First-principles data

## Na2AgBr3 (Immm)
SevenNet-l3i5+D3(BJ) (machine-learned potential) results
unit cell volume: 299.4 Å³
number of atoms in the cell: 12

## RbCrS2 (R3m)
GGA-PBEsol results
unit cell volume (hexagonal axes, Z = 3): 249.1 Å³

## SiGe (P-3m1, no. 164)
GFN1-xTB (tight binding) results
unit cell volume (4 atoms): 92.21 Å³

## Sc8C2Bi3Pb (Amm2, no. 38)
PET-OMat-S (machine-learned potential) results
unit cell volume (28 atoms): 619.8 Å³

## Mg5S4Te (I4/m)
PET-OMAD-S (machine-learned potential) results
unit cell volume: 381.7 Å³
number of formula units Z: 2
volume per atom: 19.09 Å³

## Cr7Al2 (P-3m1)
PET-OMat-S (machine-learned potential) results
unit cell volume (Z = 1): 112.2 Å³

## TiZr2HfN4 (Cmme, no. 67)
PET-MAD-S 1.6 (machine-learned potential) results
unit cell volume: 365.8 Å³
number of atoms in the cell: 32
volume per atom: 11.43 Å³

## GeO2 (I-4m2, no. 119)
MACE-MPA-0 (machine-learned potential) results
unit cell volume (24 atoms): 429.9 Å³
volume per atom: 17.91 Å³